Simulation summary

Crystal, Symmetry, Method, Result
cubic aluminium antimonide (AlSb), "F-43m, #216", PBEsol, unit cell volume (Z = 4) 241.3 Å³
rhombohedral AlGaN2, "R-3m, #166", PBEsol, unit cell volume (hexagonal axes) 106.1 Å³; number of formula units Z 3
rhombohedral SbAsSe3, "R3m, #160", r2SCAN+rVV10, unit cell volume (hexagonal axes) 375.9 Å³; number of formula units Z 3; volume per atom 25.06 Å³
trigonal InCuGaF6, "P312, #149", r2SCAN, cell volume (9 atoms) 123.9 Å³
cubic NbAg3, "Pm-3m, #221", PBE, cell volume (Z = 1) 73.12 Å³
orthorhombic Mn2Co3Al, "Cmmm, #65", r2SCAN, cell volume V (Z = 2) 136.7 Å³
Mn13Si2, Cmmm, r2SCAN, conventional cell volume 395.7 Å³; number of atoms in the cell 30
trigonal Zn2Mn2SeTe3, "P3m1, #156", SevenNet-l3i5 (machine-learned potential), volume of the unit cell 185.9 Å³; number of formula units Z 1; volume per atom 23.23 Å³